DFT results

CsCl-type VRu / HSE06 hybrid DFT / electronic density of states near the Fermi level (within about 0.4 eV): 1.175 states/eV per atom
tetragonal TaNb2Mn3 in I4/mmm, I4/mmm order with 67% unlike pairs / MACE-MPA-0 (machine-learned potential) / incompressibility: 254 GPa
SrHfAs2 in R-3m, temperature: 300, grain: 50 / Boltzmann equation in PET-MAD, on a structure that the potential relaxed and DFT didn't / MLIP-BTE ⟨κ_lat⟩ at 300 K: 4.79 W/(m K) / BTE-calculated κ_latt in the direction of easiest heat flow at 300 K (ML interatomic potential): 5.01 W/(m K) / lattice contribution to the thermal conductivity at 300 K, minimized over direction (Boltzmann equation, ML interatomic potential): 4.35 W/(m K) / κph anisotropy ratio (max/min, 300 K, MLFF + BTE): 1.15 / average lattice thermal conductivity without isotope scattering at 300 K from the Boltzmann transport equation with a machine-learned interatomic potential: 4.81 W/(m K) / MLIP-BTE average phonon linewidth normalized by frequency at 300 K: 0.93 %
orthorhombic WCoRu in Ima2 / r2SCAN meta-GGA / W 5d contribution to N(EF) in states per eV per W atom: 0.43 / Co 3d contribution to N(EF) in states per eV per Co atom: 0.91 / Ru 4d contribution to N(EF) in states per eV per Ru atom: 0.87
orthorhombic Ag2CdSiSe2S2 in Fmm2 / HSE06 hybrid DFT / computed lowest direct bandgap: 1.72 eV / computed band gap in the presence of spin-orbit coupling: 1.54 eV
orthorhombic La2ScSi2 in Immm / r2SCAN meta-GGA / modulus of the scandium nuclear quadrupole coupling e²Qq/h: 20.2 MHz / highest Sc NQR frequency: 4.23 MHz / electric field gradient Vzz at Si: 3.47 ×10²¹ V/m² / EFG asymmetry parameter η at the Si site: 0.64
Cu3Au-type MnPd3, (111) slab, 11.1 Å film / r2SCAN meta-GGA / spin polarization P close to the Fermi level: -31.31 % / maximum spin magnetic moment on a single atom: 4.252 Bohr magnetons
monoclinic La2O(CN2)2 in C2/c, (20-1) slab, outermost layer La, subsurface N, from the bulk band edges / HSE06 hybrid DFT / surface ionization energy: 5.2 eV
Ti2PdPt9 in P4/mmm / r2SCAN meta-GGA / ε2 at 0.5 eV excluding the intraband (Drude) term: 68 / ε2 at 0.75 eV excluding the intraband (Drude) term: 50 / ε2 at 1 eV excluding the intraband (Drude) term: 50 / ε2 at 1.25 eV excluding the intraband (Drude) term: 56 / ε2 at 1.5 eV excluding the intraband (Drude) term: 52 / ε2 at 2 eV excluding the intraband (Drude) term: 40
monoclinic Mg6Ga3Si2Ge in C2 / BEEF-vdW / heat of formation: -0.1 eV atom⁻¹
rhombohedral Rb4CdBr6 in R-3c, (10-11) slab, outermost layer Br, subsurface 2 Rb, from the bulk band edges / HSE06 hybrid DFT / surface electron affinity: 1.8 eV
La3Mg in C2/m / r2SCAN meta-GGA / hyperbolic bandwidth: 0.00 eV / ⟨ε2^inter⟩ (800–2500 nm): 56
tetragonal ScAl4Sb5 in I-4 / DFT-LDA (remark: without LO-TO splitting) / highest phonon wavenumber at q = 0 (without LO–TO splitting): 307 cm^-1
rhombohedral InGa2BN4 in R3m / HSE06 hybrid DFT / computed bandgap energy: 2.1 eV
CoNi3Ge4 in Pm / r2SCAN meta-GGA / shortest Co–Ge distance: 2.30 Å / shortest Ni–Ge distance: 2.31 Å
rhombohedral Na4ZnNp3N8 in R-3m / r2SCAN shifted to the HSE06 gap / real part of the refractive index at 589 nm with the electric field perpendicular to c: 3.16 / refractive index n in the crystallographic c direction at λ = 589 nm: 2.35
K2TiW3O12 in R-3m / r2SCAN meta-GGA / number of 3p electrons per potassium atom in filled states: 6.0 / occupied K 3p band center relative to the valence band maximum: -12.05 eV / number of 3d electrons per titanium atom in filled states: 1.9 / occupied Ti 3d band center relative to the valence band maximum: -2.82 eV / number of 5d electrons per tungsten atom in filled states: 3.0 / occupied W 5d band center relative to the valence band maximum: -4.15 eV
3R-MoTe2, interstitial Te (Te_i) / r2SCAN+rVV10 with HSE06 band edges (remark: further charges may be stable) / 0–0 transition energy for electron capture starting from charge state +2: 1.06 eV / Franck–Condon shift for electron capture at charge +2: 0.27 eV / ⟨ħω⟩ (e⁻ capture, initial q = +2): 10 meV / Huang–Rhys factor S (lower bound, electron capture, q = +2): 25.9 / classical electron capture barrier ΔEb (initial charge +2): 0.58 eV / luminescence band maximum for radiative capture of an electron by the defect with charge +2: 0.79 eV
hexagonal BaAgAs in P-6m2 / r2SCAN+rVV10 / bandgap pressure coefficient αP: 52.9 meV/GPa / computed dE_g/d ln V: -2.74 eV / computed dE_g^dir/d ln V: -2.92 eV / B: 51.8 GPa
wurtzite AlN, complex formed by substitutional Si on the Al site and substitutional Si on the Al site (SiAl–SiAl) / PBE0 / pairing energy (positive means attraction) for (Si_Al-Si_Al)^{••} from Si_Al^{•} + Si_Al^{•}: -0.63 eV / pairing energy (positive means attraction) for (Si_Al-Si_Al)^{×} from Si_Al′ + Si_Al^{•}: 0.81 eV
Sr3MgAu3 in C2/m / r2SCAN meta-GGA / stiffness coefficient c46: 1.2 GPa
tetragonal UCoAs2 in P4/nmm / r2SCAN meta-GGA / number of 6d electrons per uranium atom in filled states: 2.9 / number of 5f electrons per uranium atom in filled states: 2.9 / normalized first moment of the occupied U 5f projected density of states about EF: -1.02 eV / number of 3d electrons per cobalt atom in filled states: 7.8 / normalized first moment of the occupied Co 3d projected density of states about EF: -2.25 eV / number of 4s electrons per arsenic atom in filled states: 1.5
Y8PdTe4Se3 in R-3m / r2SCAN+rVV10 / CIE 1976 lightness: 59 / color coordinate a*: 8 / color parameter b*: 4 / chroma in the CIE L*a*b* colour space: 9
trigonal RbTlCeCl6 in P-31c / r2SCAN+rVV10 / electric field gradient Vzz at Rb: 2.32 ×10²¹ V/m² / EFG asymmetry parameter η at the Rb site: 0.00 / modulus of the rubidium nuclear quadrupole coupling e²Qq/h: 7.49 MHz / highest Rb NQR frequency: 3.75 MHz / electric field gradient Vzz at Tl: 7.72 ×10²¹ V/m² / EFG asymmetry parameter η at the Tl site: 0.00
monoclinic Sc3ZrO6 in P2_1/m, (30-1) slab / r2SCAN meta-GGA / work function Φ: 3.2 eV
rhombohedral ordered Cd0.75Hg0.25S0.5Se0.5 in R3m, +2.25% shear strain between [0001] and [11-20] / DD-r2SCANH / computed bandgap energy: 1.2 eV
C8H10Cu2I3NO2 in P-1 / r2SCAN+rVV10 / electric field gradient Vzz at N: -1.69 ×10²¹ V/m² / EFG asymmetry parameter η at the N site: 0.11 / modulus of the nitrogen nuclear quadrupole coupling e²Qq/h: 0.835 MHz / highest N NQR frequency: 0.650 MHz
tetragonal ZrCuSn2 in P4/nmm / r2SCAN meta-GGA / % change in a per 1% change in cell volume: 0.30 / percent expansion of the c axis for 1% volume expansion: 0.40
Li2AlBS4 in I-4 / HSE06 hybrid DFT / computed lowest direct bandgap: 4.07 eV / computed band gap in the presence of spin-orbit coupling: 4.06 eV
rhombohedral La2Zn12Al5 in R-3m, (10-11) slab / r2SCAN meta-GGA (remark: on (10−11), C next to La, O to Al and La) / adsorption energy ΔE_ads of CO2 dissociated into neighboring fragments, calculated with r2SCAN: -0.95 eV
tetragonal Zr2Ni2InBi in I-42d / r2SCAN meta-GGA / shortest Zr–Ni distance: 2.64 Å / shortest Ni–Bi distance: 2.67 Å / shortest Ni–In distance: 2.68 Å
hexagonal NH4Cl in P6_3mc / r2SCAN+rVV10 / electron effective mass m*: 0.57 m₀